Computed values

[BEEF-vdW] Cd2ZnO3 (space group Cc): volume of the unit cell (24 atoms) = 374.6 Å³, volume per atom = 15.61 Å³
[RPBE] PbSi2N4 (space group I-42d): volume of the unit cell = 345.5 Å³, number of formula units Z = 4
[DFT (PBEsol)] HgMoIr2 (space group P4/mmm): volume of the unit cell = 62.52 Å³, number of atoms in the cell = 4
[r2SCAN meta-GGA] titanium hydride (space group P6_3mc): volume of the unit cell = 44.04 Å³, number of atoms in the cell = 6
[r²SCAN+SOC] Sr2Ca (space group R-3m): volume of the unit cell (hexagonal axes, 9 atoms) = 468.9 Å³
[DFT (PBEsol)] FeCo2Si6 (space group P-3m1): volume of the unit cell = 113.1 Å³, number of formula units Z = 1, volume per atom = 12.57 Å³
[PET-OMAD-S (machine-learned potential)] CdSnGePAs (space group P1): volume of the unit cell = 117.5 Å³, number of atoms in the cell = 5, volume per atom = 23.50 Å³
[r2SCAN meta-GGA] HfZrN2 (space group C2/m): volume of the unit cell = 189.4 Å³, number of atoms in the cell = 16
[PET-OMat-S+D3(BJ) (machine-learned potential)] Ga4SeS3 (space group P3m1): volume of the unit cell = 178.0 Å³, number of formula units Z = 1, volume per atom = 22.25 Å³
[r2SCAN meta-GGA] Na2CeTiSe4 (space group P2/m): volume of the unit cell (Z = 1) = 199.4 Å³
[r²SCAN+rVV10] KCdInSb2 (space group I-4m2): volume of the unit cell (Z = 2) = 321.3 Å³
[r2SCAN meta-GGA] La3Co2Pd18Si6 (space group Immm): volume of the unit cell (58 atoms) = 933.2 Å³, volume per atom = 16.09 Å³
[r2SCAN meta-GGA] Rb2CaMgSb2 (space group P-4m2): volume of the unit cell = 224.7 Å³, number of formula units Z = 1
[optB88-vdW] KNaSrSn (space group F-43m): volume of the unit cell = 525.1 Å³, number of formula units Z = 4
[PBEsol+D3(BJ)] antimony (space group P6_3/mmc): volume of the unit cell = 54.34 Å³, number of atoms in the cell = 2, volume per atom = 27.17 Å³
[HSEsol] Zn4TeSe3 (space group P-43m): volume of the unit cell = 189.5 Å³, number of formula units Z = 1, volume per atom = 23.69 Å³